First-principles data

cubic RbNbF$_3$ (Pm$\bar{3}$m) by HSE (remark: doubtful: the cells may be in different spin or electronic states, so their differences needn't come from the stated change) → largest normal-mode wavenumber at the simulation cell's Brillouin-zone center 460.4 cm⁻¹
Sr4Bi2O (I4/mmm) by MACE-MPA-0 (machine-learned potential) → largest normal-mode wavenumber at the simulation cell's Brillouin-zone center 241.8 cm⁻¹
cubic Cu$_3$Pt (Pm$\bar{3}$m) by EAM (force field) → largest normal-mode wavenumber at the simulation cell's Brillouin-zone center 280.2 cm⁻¹
orthorhombic In$_2$Ga$_2$Te$_3$S (Cmmm) by PET-OMAD-S (machine-learned potential) → largest normal-mode wavenumber at the simulation cell's Brillouin-zone center 329.0 cm⁻¹, configurational energy (Fmm2 ordering taken as zero) -5.187 meV atom⁻¹
monoclinic K$_4$InBrCl$_4$ (Cm) by PET-OMAD-S (machine-learned potential) → largest normal-mode wavenumber at the simulation cell's Brillouin-zone center 151.8 cm⁻¹, mixing enthalpy with respect to I4/m K$_4$InBr$_5$ and I4/m K$_4$InCl$_5$ 3.554 meV atom⁻¹
CaCoOS (Cmc21), +1.5% shear strain between [010] and [100] by SevenNet-l3i5 (machine-learned potential) → largest normal-mode wavenumber at the simulation cell's Brillouin-zone center 412.5 cm⁻¹, E(ε) − E(0) 0.307 meV atom⁻¹, shear stress σ$_s$ 0.388 GPa